First-principles data

## hexagonal V3Nb3Ge2Si (space group P-62m, no. 189), non-spin-polarized
LAK results
remark: doubtful: it includes the strain energy of another functional's geometry
energy difference E − EFM (reference initialized as FM): 276.5 meV per V atom